Computed values

At the derived from a search for surface states (r2SCAN) level, monoclinic O9 Sr3 W2 (C2/c, #15) (remark: may differ on a face or cut of like energy) shows a surface-to-bulk band gap ratio (semilocal DFT) of 100 %.